Compound, Method, Remark, Valence-band offset (film minus the substrate) [eV], Conduction-band offset (film minus the substrate) [eV]
6H SiC(0001)B covered by ZnO(10-10) (P63mc), r²SCAN+rVV10 with HSE06 band edges, this method missed its lab check, -2.25, -2.64
TiO2(100) (P42/mnm) covered by Sc2O2S(0001) (P63/mmc), r²SCAN+rVV10 with HSE06 band edges, -, 1.17, 1.03
Fm-3m NaCl(110) on Cmce P(010), r²SCAN+rVV10 with HSE06 band edges, -, -3.00, 3.29
TiS2(0001) (P-3m1) covered by WSe2(0001) (P63/mmc), r²SCAN+rVV10 with HSE06 band edges, -, -0.05, 0.75